We ran r2SCAN meta-GGA on AuHfN [I4/mmm] and found that its Hf quadrupolar asymmetry parameter η_Q is 0.00, its main component V_zz of the EFG tensor at N is 0.86 ×10²¹ V/m² and its N quadrupolar asymmetry parameter η_Q is 0.00.
We ran r2SCAN meta-GGA on LaAu2Sn [P63/mmc] and found that its La quadrupolar asymmetry parameter η_Q is 0.00, its highest La NQR frequency is 0.613 MHz, its main component V_zz of the EFG tensor at Sn is -9.42 ×10²¹ V/m² and its Sn quadrupolar asymmetry parameter η_Q is 0.00.
We ran r2SCAN meta-GGA on SrLa [R-3m] and found that its Sr quadrupolar asymmetry parameter η_Q is 0.00 and its La quadrupolar asymmetry parameter η_Q is 0.00.
When Hg3HfTe2F6 [P-3m1] is calculated with r2SCAN+rVV10, the Hf quadrupolar asymmetry parameter η_Q is 0.00, the main component V_zz of the EFG tensor at Te is -19.6 ×10²¹ V/m² and the Te quadrupolar asymmetry parameter η_Q is 0.00.